Calculated properties

Compound; Symmetry; Functional; Result
Au(100) (Fm3̄m) on Ti₂C(100) (Fd3̄m); -; r2SCAN+rVV10; "separation work 2.73 J/m^2; shortest nearest-neighbor distance across the interface 2.52 angstrom; contact potential across the interface 1.28 eV"
Cs₃AgTe₂O₈; P3̄m1; r²SCAN; "density-of-states mass of conduction electrons 0.47 m0; 300 K effective density of conduction-band states NC 8.2e+18 cm⁻³; gap to the next-higher conduction band 1.13 eV; effective mass of a hole (m*h) 6.9 m0; hole DOS mass mdh 18 m0; 300 K effective density of valence-band states NV 2e+21 cm⁻³"